Formula & Symmetry & System & Theory & Remark & Result & experiment \\
\hline
BaSiF$_6$(11-20)/CaO$_2$(001) junction & - & - & r2SCAN+rVV10 & - & work of separation 0.53 J/m²; shortest distance across 2.41 Å; interface dipole 0.18 eV & - \\
non-crystalline Ca-doped SiO$_2$ (6 cation % Ca) & - & - & r2SCAN+rVV10 & a learned potential made the glass & density 2.35 g/cm³ & - \\
LiPtIn$_2$ & Fm-3m & - & r²SCAN & - & elastic constant (C11) 118 GPa; elastic constant (C12) 91.6 GPa; elastic constant (C44) 61.0 GPa & - \\
MgPt$_2$In & I4/mmm & - & PET-OMat-S (machine-learned potential) & - & formation energy -0.67 eV per atom & - \\
La$_2$MnRh$_2$ & Immm & - & r²SCAN & - & computed band gap 0.00 eV & - \\
LiZnPO4 & R3 & - & r²SCAN & - & r2SCAN gap without the coupling 4.92 eV & - \\
Tl4TmBi3S8 & R-3m & - & r2SCAN+rVV10 & - & electron mass (in the ab plane) 0.21 m_e; electron mass (along c) 0.20 m_e & - \\
VF$_3$ & I4$_1$/a & - & r2SCAN + spin-orbit coupling & - & orbital moments (spins along c, V) -0.031 μB; orbital moments (spins along a, V) -0.033 μB & - \\
Ge2SbSe3 & P21/m & - & r2SCAN+rVV10 & - & bulk modulus 25 GPa & - \\
Ca$_3$Al$_2$P$_4$ & C2/c & - & r²SCAN & - & mean Bader charge (Ca) 1.46 e; mean Bader charge (Al) 2.16 e; mean Bader charge (P) -2.18 e & - \\
AuPS$_2$ & Pm & - & r2SCAN+rVV10 & - & energy above hull 23 meV/atom; cohesive energy 3.52 eV/atom; density 5.53 g/cm³; formation energy with spin-orbit coupling -0.135 eV/atom & - \\
Sc$_3$Rh$_2$PtGa$_3$ & P-62m & - & r²SCAN & - & field gradient Vzz (Ga) 3.30 ×10²¹ V/m²; field gradient's asymmetry (Ga) 0.12; quadrupole coupling size (Ga) 13.6 MHz; highest NQR line (Ga) 6.83 MHz & - \\
Hf$_2$In$_4$Ga & P4/mbm & - & r²SCAN & - & unscreened plasma energy of free electrons 3.40 eV; least unscreened plasma energy over polarisations 2.26 eV; lowest plasmon 13.60 eV; sunlight absorbed by an opaque piece 41 %; daylight through a 10 nm film 20 %; width of hyperbolic range 0.00 eV & - \\
omega-Ta & P6/mmm & - & HSE & - & computed band gap 0.00 eV & Ta (Im-3m): band gap = 0 eV (a metal, no gap) \\
Pd$_8$Bi & I4/mmm & - & r²SCAN & - & volume 15.8 Å³ per atom & - \\
LaZn$_2$PN$_4$ & I-42m & mobile holes (h⁺) & HSE06 + spin-orbit coupling & - & Seebeck coefficient at 300 K (doping 1e+18 per cm³) 531 μV/K; Seebeck coefficient at 300 K (doping 1e+19 per cm³) 335 μV/K; Seebeck coefficient at 300 K (doping 1e+20 per cm³) 166 μV/K; Seebeck coefficient at 300 K (doping 1e+21 per cm³) 105 μV/K & - \\
Sc$_5$Ge$_2$Te$_2$ & Cmce & neutral $\mathrm{V_{Te}}$, 36-atom cell, from the pure elements & r²SCAN & - & formation energy 4.15 eV & - \\
V$_2$WCr & F-43m & - & r²SCAN & - & formation energy 0.01 eV per atom & - \\
Ba4TiP4 & P-43n & (110) surface, ending in Ba (out of BaP) over P, Ba, Ba2TiP2, P, Ba, P, BaP, TiP, Ba, BaP and BaP, from the bulk band edges & HSE & - & surface electron affinity 1.04 eV & - \\
CrAuSe$_4$ & P2/m & - & GAM & - & volume 25.1 Å³ per atom & - \\
Sc$_2$CoPdC & P4/mmm & - & r²SCAN & - & elastic constant (C11) 258 GPa; elastic constant (C12) 61.1 GPa; elastic constant (C13) 61.3 GPa; elastic constant (C33) 360 GPa; elastic constant (C44) 42.5 GPa; elastic constant (C66) 51.1 GPa & - \\
TeP$_2$O$_6$F$_2$ & P-3 & +1% biaxial strain in the (0001) plane & SevenNet-l3i5+D3(BJ) (machine-learned potential) & - & energy relative to the unstrained cell 0.423 meV/atom; mean in-plane stress, positive in tension 0.460 GPa & - \\
NbPd5Pt6 & Immm & - & r²SCAN & - & unscreened plasma energy of free electrons 4.07 eV; least unscreened plasma energy over polarisations 3.96 eV; plasmonic quality −ε1/ε2 at 633 nm 0.46; sunlight absorbed by an opaque piece 28 %; daylight through a 10 nm film 14 %; width of hyperbolic range 0.00 eV & - \\
Cr$_2$Rh$_3$Pt$_3$ & Pmmm & - & r²SCAN & - & formation energy -0.26 eV per atom & - \\